Simulation summary

Task: estimate the r²SCAN+rVV10 shifted to the HSE06 gap result for orthorhombic K2GaSb2 (space group Pnma, No. 62).
Answer: refractive index along the a axis at 589 nm 4.74, RI at 589 nm (along b) 2.50 and refractive index along the c axis at 589 nm 3.36

Q: What does r²SCAN+rVV10 shifted to the HSE06 gap give for C11H9F2N3O2 (space group P21)?
A: The n(589 nm) at 39° from the a axis is 1.73, the RI at 589 nm (along b) is 1.74 and the n (λ = 589 nm, E at 37° to c) is 1.75.